Calculated properties

compound	symmetry	system	theory	remark	result
aluminate sodalite Sr$_{4}$Al$_{6}$O$_{12}$Se	-	-	r2SCAN	-	Fröhlich coupling constant α for electrons 3.51; polaronic binding energy of a conduction electron 131 meV; electron-polaron mass m$_{pol}$ 0.89 m_e; ⟨ħω_LO⟩ 36 meV
YNaSTe	R3m	-	r2SCAN	-	lowest Γ-point phonon frequency excluding acoustic modes (imaginary reported as negative) 83.31 cm⁻¹
amorphous Co$_{0.61}$B$_{0.34}$Fe$_{0.05}$	-	-	r2SCAN	a learned potential made the glass	harmonic heat capacity at 100 K 0.214 J g⁻¹ K⁻¹; harmonic heat capacity at 150 K 0.323 J g⁻¹ K⁻¹; harmonic heat capacity at 200 K 0.397 J g⁻¹ K⁻¹; harmonic heat capacity at 250 K 0.446 J g⁻¹ K⁻¹; harmonic heat capacity at 300 K 0.480 J g⁻¹ K⁻¹; harmonic heat capacity at 400 K 0.521 J g⁻¹ K⁻¹
AgMn3Cl8	C2/m	-	r²SCAN+rVV10	-	formation energy -1.39 eV/atom
Li$_{2}$Mn$_{2}$GaTe$_{5}$	P1	transition: Curie	r²SCAN disordered spins	-	T$_{C}$^MFA (disordered spins) 429 K
C$_{9}$H$_{12}$Br$_{2}$CuN$_{4}$O$_{3}$	P$\bar{1}$	-	r²SCAN+rVV10 shifted to the HSE06 gap	-	refractive index for 589 nm light polarised at an angle of 45° to the b-axis 1.65; RI at 589 nm (vibration direction 29° from a) 2.00; index of refraction at 589 nm for light polarized 42° from the c-axis 2.15
Cs$_{2}$SnI$_{6}$	Fm$\bar{3}$m	-	AFQMC on cohesion (against r²SCAN+rVV10)	-	change in cohesive energy on going from DFT to auxiliary-field QMC -0.02 eV/atom
La$_{6}$Ni$_{2}$Au	Immm	-	r2SCAN	-	calculated VBM–CBM gap 0.00 eV
Ag3TaSe2S2	Cmm2	at 300 K	r²SCAN+rVV10	-	lattice thermal conductivity along the a axis within a single 100 nm grain 0.90 W m-1 K-1; lattice thermal conductivity along the b axis within a single 100 nm grain 1.0 W m-1 K-1; c-axis lattice thermal conductivity of a single 100 nm grain 0.93 W m-1 K-1
BaRuIrB$_{2}$	I$\bar{4}$m2	-	r2SCAN	-	CIELAB lightness 66; a* (CIELAB colour) -3; b* 3; colour coordinate C* (CIELAB) 4
SrLaRh$_{2}$Al$_{4}$	Amm2	-	r2SCAN	-	reflection dip wavelength λ$_{dip}$ 520 nm; reflectivity at the dip 44 %
AgNbF$_{6}$	P4$_{2}$/mcm	-	r2SCAN	-	rigidity modulus 4.0 GPa; modulus of elasticity in tension 11.6 GPa; Poisson's ratio ν 0.45; D$_{calc}$ 4.47 g cm⁻³; K 40.5 GPa; universal elastic anisotropy (A$_{U}$) 9.6
Sr$_{4}$SbAsO	I4mm	absolute temperature 300 K	r²SCAN+rVV10	-	ω at 50% κ$_{ph}$ accumulation 43 cm⁻¹; ω at 90% κ$_{ph}$ accumulation 195 cm⁻¹
Ca$_{7}$Pd$_{3}$	P6$_{3}$mc	-	r2SCAN	-	distance between the nearest calcium and palladium atoms 2.89 Å
YIr$_{2}$Si$_{4}$	Pnma	-	r2SCAN	-	distance between the nearest iridium and silicon atoms 2.44 Å; distance between the nearest yttrium and silicon atoms 2.85 Å
Mg4RhPtSi2	P-6m2	-	r2SCAN	-	electric field gradient (EFG) V$_{zz}$ at rhodium nuclei 4.42 ×10²¹ V/m²; electric field gradient asymmetry η at the rhodium nucleus 0.00
GaAlN$_{2}$	R3m	biaxially strained by +1% in the (10$\bar{1}$0) plane	r2SCAN	without LO-TO splitting	highest Γ-point phonon frequency 785 cm⁻¹
BaSr$_{2}$Ge$_{3}$O$_{9}$	P$\bar{1}$	-	r2SCAN	-	electron density-of-states effective mass 0.44 m_e; effective conduction band density of states (300 K) 7.2e+18 cm⁻³; energy separation between the two lowest conduction bands 1.30 eV; hole effective mass m$_{p}$* 3.8 m_e; m$_{h}$* (DOS) 6.4 m_e; effective density of states in the valence band at 300 K 4e+20 cm⁻³
SiTe$_{2}$(0001)/cubic ZnS(110) interface, coincidence cell 4	-	-	r²SCAN+rVV10	this method failed a lab check: work of separation	W$_{sep}$ 0.226 J/m2
MgAuZn$_{2}$	I4/mmm	-	r2SCAN	-	density of states N(E) averaged over approximately E$_{F}$ ± 0.2 eV 0.191 states/eV per atom; mean magnitude of the group velocity on the Fermi surface 11.15 10⁵ m/s; direction-averaged ω$_{p}$ 6.863 eV; free-carrier plasma energy in the ab plane 7.380 eV; Drude plasma energy ħω_p along the c axis 5.691 eV; direction-averaged resistivity scaling figure of merit (ρ$_{0λ}$) 13.37 10⁻¹⁶ Ω m²
Ba2CuMoO6	C2/m	-	r2SCAN	-	effective mass of electrons along the crystallographic b axis 5.1 m_e
Al2TeSe2	I41md	F on Te's site	HSE06	-	(0/+1) charge transition level above the VBM 1.60 eV; (0/+1) charge transition level below the CBM 1.69 eV; (-1/0) charge transition level above the VBM 1.98 eV; (-1/0) charge transition level below the CBM 1.31 eV; (-3/-1) charge transition level above the VBM 2.90 eV; (-3/-1) charge transition level below the CBM 0.39 eV
LaMg$_{2}$MnN$_{4}$	Pmn2$_{1}$	-	r2SCAN	-	11 component of the elastic stiffness tensor in Voigt notation 183 GPa; 12 component of the elastic stiffness tensor in Voigt notation 111 GPa; 13 component of the elastic stiffness tensor in Voigt notation 108 GPa; 22 component of the elastic stiffness tensor in Voigt notation 147 GPa; 23 component of the elastic stiffness tensor in Voigt notation 72.5 GPa; 33 component of the elastic stiffness tensor in Voigt notation 222 GPa
Hf$_{4}$PdAg	P4/mmm	-	r2SCAN	-	volume-normalised absorption cross-section of a small spherical particle in water over 400–700 nm 13 μm²/μm³; volume-normalised absorption cross-section of a small spherical particle in water over 700–1350 nm 4.8 μm²/μm³
MgNi5As2	Immm	-	r2SCAN	metallic, and in good metals electrons carry most of the heat	B/G 2.98; longitudinal elastic wave velocity (v$_{l}$) 5.39 km/s; shear-wave speed c$_{s}$ 2.60 km/s; Debye-averaged speed of sound 2.92 km/s; Debye temperature T$_{D}$ 368 K; minimum lattice contribution to the thermal conductivity 1.1 W m-1 K-1
Ba$_{2}$ThMg$_{2}$Bi$_{4}$	C2/m	-	r²SCAN+rVV10	-	rigidity modulus 23.1 GPa; modulus of elasticity in tension 57.9 GPa; Poisson's ratio ν 0.26; D$_{calc}$ 7.33 g cm⁻³; K 39.3 GPa; universal elastic anisotropy (A$_{U}$) 0.19
ScAlN$_{2}$	P2/m	-	LDA	-	calculated widest band gap in the vicinity of the Fermi level 0.624 eV; calculated HOMO-LUMO energy gap ΔE$_{HL}$ 0.624 eV
FeRuIr$_{4}$	Pmmm	-	r2SCAN	-	saturation magnetic polarisation J$_{s}$ 0.38 T; spin polarisation at the Fermi level -5 %
Mg$_{3}$Ga$_{11}$	Immm	-	r2SCAN	-	volume-normalised absorption cross-section of a small spherical particle in water over 400–700 nm 5.1 μm²/μm³; volume-normalised absorption cross-section of a small spherical particle in water over 700–1350 nm 2.0 μm²/μm³
CuBeCr$_{4}$S$_{8}$	F$\bar{4}$3m	-	r2SCAN	-	average volume per atom 16.7 A^3/atom
double perovskite Cs$_{2}$NaLaCl$_{6}$	-	-	PBEsol+D3(BJ)	-	calculated VBM–CBM gap 5.03 eV
SmRhZn	Pnma	-	r2SCAN	-	dimensionless electron–phonon coupling (EPC) strength λ 0.40; percentage of the electron-phonon coupling constant λ from the three lowest branches 19 %; superconducting transition temperature neglecting 4f magnetic moments 0.20 K; superconducting transition temperature from an anisotropic calculation without 4f moments 0.21 K; McMillan superconducting critical temperature in the absence of 4f moments 0.23 K; Allen-Dynes superconducting critical temperature in the absence of 4f moments 0.24 K